Computed values

Formula  Symmetry  Method  Remark  Result
monoclinic Zn3Ga13  Cm, #8  r²SCAN  -  states at the Fermi level per eV per atom of its element (Zn 3d) 0.011; states at the Fermi level per eV per atom of its element (Ga 4s) 0.093; states at the Fermi level per eV per atom of its element (Ga 4p) 0.32
amorphous As10Se76S14  -  r²SCAN with HSE06's shift  a learned potential made the glass  refractive index at 1550 nm 2.603
monoclinic AgNiF5  C2/c, #15  r²SCAN+U  -  magnetic moment 0.00 μB/atom
hexagonal Zn2Sn3O8  P63mc, #186  r²SCAN  -  refractive indices for light polarised (across c) 2.052; refractive indices for light polarised (along c) 1.895
Ti0.57Si0.29Ta0.14Ox glass  -  r²SCAN+rVV10  a learned potential made the glass; this method failed its lab check; its conductivities tend to be low  Allen-Feldman thermal conductivity at 300 K 0.895 W/(m K); thermal diffusivity at 300 K 0.407 mm²/s
tetragonal AgCd2GaSe4  I-42m, #121  MACE-MPA-0 (machine-learned potential)  -  formation energy -0.55 eV/atom
cubic Cr7Si  Pm-3, #200  MACE-MPA-0 (machine-learned potential)  -  formation energy -0.11 eV/atom
trigonal aluminium vanadate  P3121, #152  HSE06  -  calculated band gap 5.13 eV
ZrAuHg4  P6/mmm  r²SCAN  without LO-TO splitting  highest zone-center phonon 131 cm-1
monoclinic Li3IrF7  Cm, #8  r²SCAN shifted to the HSE06 gap  -  refractive index at long wavelengths 1.53; electronic permittivity 2.34; refractive index at 589 nm 1.64; birefringence at long wavelengths 0.040; birefringence at 589 nm 0.155; onset of direct absorption at 1 per μm 2.16 eV
TiP2S6(110) covered by PdTe2(0001)  -  r²SCAN+rVV10  -  shortest distance across 3.06 Å; interface dipole -0.61 eV
orthorhombic SnGeTe2  Pnma, #62  r²SCAN+rVV10  -  electrons per atom (filled shells, Sn 5s) 1.8; band centre from the valence band top (filled shells, Sn 5s) -6.37 eV; electrons per atom (filled shells, Sn 5p) 2.0; electrons per atom (filled shells, Ge 4s) 1.9; band centre from the valence band top (filled shells, Ge 4s) -7.51 eV; electrons per atom (filled shells, Ge 4p) 2.2